Simulation summary

| Compound | Symmetry | Theory | Unit cell volume (hexagonal axes) [Å³] | Number of atoms in the cell |
|---|---|---|---|---|
| ordered In0.2Ga0.2Al0.6N | No. 160 | PET-MAD-S 1.6 (machine-learned potential) | 348.7 | 30 |